Calculated properties

1. monoclinic Sc3ZrO6 [P21/m], (30-1) surface: r2SCAN meta-GGA surface formation energy 1.28 J/m^2
2. cubic Ti2Rh6B [Fm-3m], (111) surface, film thickness 4.5 Å: PET-OMat-S (machine-learned potential) surface formation energy 2.02 J/m^2
3. TiFeSi [P-62m], (102) surface: r2SCAN meta-GGA surface formation energy 2.24 J/m^2
4. full-Heusler Fe2TiSi, (311) surface, non-spin-polarized: r2SCAN meta-GGA surface formation energy 3.68 J/m^2
5. FePt5 [Cmmm], (131) surface, ending in FePt5 over FePt5: r2SCAN meta-GGA surface formation energy 1.76 J/m^2
6. Zr4W3Mo3Re2 [P-6m2], (20-23) surface: r2SCAN meta-GGA surface formation energy 3.06 J/m^2
7. tetragonal CeNiGa6 [P4/mmm], (001) surface, terminated by half a layer of Ce over Ga: r2SCAN meta-GGA surface formation energy 1.14 J/m^2
8. cubic K2TlAsTe3 [P213], (111) surface: r2SCAN+rVV10 surface formation energy 0.33 J/m^2
9. W5Ge3 [I4/mcm], (321) surface: r2SCAN meta-GGA surface formation energy 1.70 J/m^2
10. trigonal CrTiHfN3 [P3m1], (11-20) surface, film thickness 7.7 Å: MACE-MPA-0 (machine-learned potential) (remark: not the ground state) surface formation energy 2.20 J/m^2
11. monoclinic ordered Ga1.5Al1.5O4 [Cm], (010) surface: r2SCAN meta-GGA surface formation energy 1.71 J/m^2
12. tetragonal Ti4Co4Ge7 [I4/mmm], (310) surface, non-spin-polarized: r2SCAN meta-GGA surface formation energy 1.74 J/m^2